Ca₃Ir₇B₂ (No. 166) by r2SCAN meta-GGA → volume-normalised absorption cross-section of a small spherical particle in water over 400–700 nm 16 μm²/μm³, volume-normalised absorption cross-section of a small spherical particle in water over 700–1350 nm 2.6 μm²/μm³
Ba₂Ti₆O₁₃ (No. 12), (001) surface, terminated by Ba (out of BaTi) over O, from the bulk band edges by r2SCAN+U → surface electron affinity (EA) 1.5 eV